Calculations on In$_2$O$_6$SnZn in R3 with PBEsol yield a min. optical phonon freq. at Γ (imag. as negative) of 109.9 cm-1.